Calculated properties

WO3 in P-42_1m, tetragonal, +1.5% isotropic strain within the (001) plane
functional: r²SCAN
lowest optical phonon at the zone centre (negative if imaginary): 25.72 cm⁻¹

AlB2-type ScZn2, under biaxial strain of -3% in the (0001) plane, other dimensions fixed
functional: PET-OMat-S (machine-learned potential)
lowest optical phonon at the zone centre (negative if imaginary): 113.8 cm⁻¹

AuAgBr6 in P312, trigonal
functional: GGA-PBEsol
lowest optical phonon at the zone centre (negative if imaginary): 31.29 cm⁻¹

ordered Ga0.5In0.5As0.5Sb0.5 in P3m1, trigonal
functional: GGA-PBEsol
lowest optical phonon at the zone centre (negative if imaginary): 25.61 cm⁻¹

CsRbGeBr4 in I4mm, tetragonal, +1% isotropic strain within the (110) plane
functional: r²SCAN
lowest optical phonon at the zone centre (negative if imaginary): -68.11 cm⁻¹
mean electronic relative permittivity: 4.523
long-wavelength refractive index (mean over directions): 2.127

RaSrSe2 in R-3m, rhombohedral
functional: SOGGA
lowest optical phonon at the zone centre (negative if imaginary): 72.68 cm⁻¹

Au3Cu in Pm-3m, +2% biaxial strain in the (110) plane, other dimensions held
functional: r²SCAN
lowest optical phonon at the zone centre (negative if imaginary): 66.35 cm⁻¹

TiGeSi2O8 in Immm, orthorhombic, -0.8% isotropic strain within the (001) plane
functional: r2SCAN+D3(BJ)
lowest optical phonon at the zone centre (negative if imaginary): 126.3 cm⁻¹
mean electronic relative permittivity: 4.334
long-wavelength refractive index (mean over directions): 2.082

ordered Cd0.4Zn0.6O in Cm, monoclinic, -2.4% axial strain in the [100] direction
functional: r²SCAN
lowest optical phonon at the zone centre (negative if imaginary): 51.33 cm⁻¹

ordered Hg0.8Mg0.2S0.8Se0.2 in R3m, rhombohedral
functional: GGA-PBEsol
lowest optical phonon at the zone centre (negative if imaginary): 18.89 cm⁻¹

CsMgTlF4 in I4mm, tetragonal
functional: r²SCAN
lowest optical phonon at the zone centre (negative if imaginary): 41.99 cm⁻¹
mean electronic relative permittivity: 2.688
long-wavelength refractive index (mean over directions): 1.639
birefringence (extraordinary less ordinary index): -0.053

Hf3Co in P4/mmm, tetragonal
functional: r²SCAN
lowest optical phonon at the zone centre (negative if imaginary): 72.09 cm⁻¹

AlB2-type CrB2, +1.5% isotropic strain within the (0001) plane
functional: GGA-PBEsol
lowest optical phonon at the zone centre (negative if imaginary): 429.3 cm⁻¹

Ti2SiMoC4 in P3m1, trigonal
functional: GGA-PBEsol
lowest optical phonon at the zone centre (negative if imaginary): 70.70 cm⁻¹

ordered Hg0.8Mg0.2Se0.8Te0.2 in Imm2, orthorhombic
functional: MACE-MPA-0 (machine-learned potential)
lowest optical phonon at the zone centre (negative if imaginary): 17.62 cm⁻¹

VS2 in R-3m, rhombohedral, keeping the TaS2 lattice
functional: rVV10
lowest optical phonon at the zone centre (negative if imaginary): -106.0 cm⁻¹